Bi12SiO20 (bismuth silicon oxide) in I23, wavelength: 248, thickness: 2000, diameter: 50, bias: 3, gap: HSE06, bands: semilocal by HSE06, with r2SCAN's spin-orbit correction => theoretical bandgap of the photodiode absorber 3.31 eV